DFT results

crystal & symmetry & method & result \\
\hline
ScBiSe₃ & R3m & HSE06 & calculated least direct gap 1.62 eV; calculated band gap with spin-orbit coupling 0.65 eV; calculated least direct gap with spin-orbit coupling 0.65 eV \\
ZrCeCa₂As₄ & P2/m & r2SCAN & calculated least direct gap 0.28 eV \\